According to r2SCAN, CuHg2InS4 (Pmn21) has an electronic density of states N(E<sub>F</sub>) with SO coupling of 0.001 per eV per atom.
According to r2SCAN, La<sub>2</sub>Ni<sub>4</sub>PtSb<sub>3</sub> (P-4m2, No. 115) has an electronic density of states N(E<sub>F</sub>) with SO coupling of 0.70 per eV per atom.
According to r2SCAN, SrScAu (P4/nmm, No. 129) has an electronic density of states N(E<sub>F</sub>) with SO coupling of 0.93 per eV per atom.
According to r2SCAN, YAu<sub>2</sub>Sn (Fm-3m, No. 225) has an electronic density of states N(E<sub>F</sub>) with SO coupling of 0.33 per eV per atom.